Simulation summary

C3H7PO2 (P-1) by r²SCAN+D3(BJ) => unit cell volume (Z = 2) 264.0 Å³
MgZn5Se2Te4 (P3m1) by r²SCAN => unit cell volume 327.6 Å³, number of formula units Z 1
CuHf3N4 (copper hafnium nitride) (Pm-3m) by HSE12s => unit cell volume 89.51 Å³, number of formula units Z 1, volume per atom 11.19 Å³
SnSi2 (tin silicide) (Imm2) by rev-vdW-DF2 => unit cell volume 302.9 Å³, number of formula units Z 4
RbSc5Te8 (rubidium scandium telluride) (C2/m) by r²SCAN+rVV10 => unit cell volume 878.9 Å³, number of formula units Z 2
IrB (iridium boride) (Cmcm) by MACE-MPA-0 (machine-learned potential) => unit cell volume 90.29 Å³, number of atoms in the cell 8
GaAl3As2BiSb (Cm) by PET-OMat-S (machine-learned potential) => unit cell volume (16 atoms) 439.4 Å³, volume per atom 27.46 Å³
Au-Cu-Sn-Bi compound Au2Cu2SnBi (I4mm) by r²SCAN => unit cell volume (Z = 2) 230.2 Å³
V-Mn-Fe compound V2MnFe (P4/mmm) by SevenNet-l3i5 (machine-learned potential) => unit cell volume (Z = 1) 47.38 Å³, volume per atom 11.85 Å³
SnHgS2 (tin mercury sulfide) (Pm) by rVV10 => unit cell volume 94.47 Å³, number of formula units Z 1
ordered ZnSe0.8S0.2 (R3m) by HSE06 => unit cell volume (hexagonal axes, 30 atoms) 675.9 Å³
WMoGe (tungsten molybdenum germanide) (R3m) by r²SCAN => unit cell volume (hexagonal axes, Z = 3) 142.9 Å³, volume per atom 15.88 Å³
Zr5Si (zirconium silicide) (Cmmm) by BEEF-vdW => unit cell volume (Z = 2) 252.7 Å³
C20H20F6O4PS8 (P-1) by r²SCAN+rVV10 => unit cell volume (59 atoms) 638.4 Å³, volume per atom 10.82 Å³
Sr2AgO2I (R-3m) by PBEsol => unit cell volume (hexagonal axes) 435.7 Å³, number of formula units Z 3
Nb-V-Mn-Al compound Nb2VMn3Al6 (Imm2) by HISS => unit cell volume (24 atoms) 319.4 Å³
Gd-Pd compound GdPd3 (Pm-3m) by r²SCAN => unit cell volume 69.76 Å³, number of atoms in the cell 4
HfPI (P3m1) by PBE+D3(BJ) => unit cell volume (3 atoms) 78.44 Å³
ordered MgSn0.5Ge0.5O3 (C2/m) by HSE06 => unit cell volume 199.2 Å³, number of atoms in the cell 20, volume per atom 9.963 Å³
Pd2Ni4AgAuSn4 (Immm) by r²SCAN => unit cell volume (Z = 2) 427.0 Å³, volume per atom 17.79 Å³
MgPbO2 (P4mm) by vdW-DF-cx => unit cell volume 65.86 Å³, number of atoms in the cell 4
As2Se3 (C2/m) by r²SCAN+rVV10 => unit cell volume (20 atoms) 483.1 Å³
chalcopyrite CdSnAs2 (I-42d) by PBE+D2 => unit cell volume 441.3 Å³, number of formula units Z 4
KHTe2O6F2 (P-1) by r²SCAN+rVV10 => unit cell volume 182.3 Å³, number of formula units Z 1
AuAsP2Se7 (C2) by PBE (remark: doubtful: it relaxed to a cell whose proportions differ from the given one's by over 8%) => unit cell volume 685.0 Å³, number of atoms in the cell 22
Cs7Ag2Cl10 (cesium silver chloride) (I-4m2) by r²SCAN+rVV10 => unit cell volume 1209 Å³, number of formula units Z 2
Al4AsP3 (Pm-3m) by GFN1-xTB (tight binding) => unit cell volume 135.6 Å³, number of atoms in the cell 8
Sr2Mg4Pt2SnPb (Amm2) by HSE06 => unit cell volume (20 atoms) 505.0 Å³, volume per atom 25.25 Å³
Ba2La2Nd2Mg3HfTa2O18 (P-3) by r²SCAN => unit cell volume (Z = 1) 390.0 Å³
Rb2ZrClI2Br3 (Fmm2) by PBEsol => unit cell volume 1285 Å³, number of atoms in the cell 36
Zr-Sc-Fe-Pd compound ZrScFePd (I4/mmm) by HSE06 (remark: doubtful) => unit cell volume 286.8 Å³, number of formula units Z 4
TiMoSiC3 (P3m1) by HSE06 => unit cell volume 143.3 Å³, number of atoms in the cell 12, volume per atom 11.94 Å³